{"compound": "hexagonal LaZn5(0001)/cubic zirconia(111) stack", "method": "r²SCAN+rVV10", "shortest nearest-neighbor distance across the interface [Å]": 2.35, "interfacial dipole shift [eV]": 0.39}